crystal	space group	case	functional	result
BaCuAgSb2	I-4m2	121Sb Mössbauer spectrum	r2SCAN+rVV10	Sb Mössbauer shift δ (w.r.t. InSb) 0.44 mm/s; Sb quadrupole interaction eQV_zz -13.21 mm/s; electric field gradient (EFG) V_zz at antimony nuclei 30.1 ×10²¹ V/m²; η of the EFG at Sb 0.06
rhombohedral Ag6F8Hg	R-3	-	r²SCAN	Ag 4d electron count per atom (filled states) 9.9; occupied Ag 4d band center relative to the valence band maximum -1.29 eV; Hg 5d electron count per atom (filled states) 9.9; occupied Hg 5d band center relative to the valence band maximum -4.82 eV; F 2p electron count per atom (filled states) 5.7; occupied F 2p band center relative to the valence band maximum -3.59 eV
triclinic Mo4P6TaW	P1	v_Mo^{0} center (site 4 of 4), pure-element reservoirs, 36-atom supercell	r²SCAN	E_f 2.08 eV
L21 Pd2SnY	-	-	LAK	density of electronic states g(E) within roughly 0.2 eV on either side of the Fermi level 0.486 states/eV per atom; average band velocity magnitude at E_F 5.340 10⁵ m/s
triclinic AgF6Pd	P-1	-	r²SCAN	mean Bader charge on silver atoms 1.36 e; mean Bader charge on palladium atoms 1.91 e; mean Bader charge on fluorine atoms -0.55 e
tetragonal PdRuSi2Zr	I-4m2	-	HISS	density of electronic states g(E) within roughly 0.2 eV on either side of the Fermi level 0.303 states/eV per atom
monoclinic O9Se3Zr	Cc	-	r²SCAN	DOS effective mass m_d* of the conduction band 2.9 m0; N_C (300 K) 1.2e+20 per cm³; energy separation to the next conduction band 0.20 eV; hole mass 6.2 m0; hole density-of-states effective mass 8.5 m0; valence band effective density of states N_v at room temperature 6.3e+20 per cm³
LiNbGa2	P4/mmm	(111) surface	r²SCAN	work function φ 4.12 eV
monoclinic C17H17NO	P21	-	r2SCAN+rVV10	shear modulus 4.6 GPa; modulus of elasticity in tension 12.2 GPa; Poisson's coefficient ν 0.34; crystallographic density D_x 1.29 g/cm^3; bulk modulus (K) 12.3 GPa; universal anisotropy 0.71
orthorhombic strontium metaborate	Pbcn	-	r²SCAN	Fröhlich coupling constant α for electrons 2.61; polaronic binding energy of a conduction electron 162 meV; polaron effective mass m*_p (electron) 0.90 m0; Fröhlich coupling constant α for holes 6.52; average longitudinal optical (LO) phonon energy 59 meV
triclinic NbS4	P-1	-	r2SCAN+rVV10	magnetic moment 0.00 μB/atom
monoclinic Ca2Ni2Sn3	C2/m	-	r²SCAN	450 nm reflectance 43 %; 550 nm reflectance 52 %; 633 nm reflectance 52 %; 650 nm reflectance 51 %